Compound & Symmetry & Method & η × f_3dB [GHz] & Quantum efficiency η at λ = 980 nm [%] \\
\hline
HfGeO4 & I41/a & a photodiode's simulation (drift-diffusion, with HSE06's gap and carriers and r²SCAN+rVV10's spectrum) & 0.00 & 0.00 \\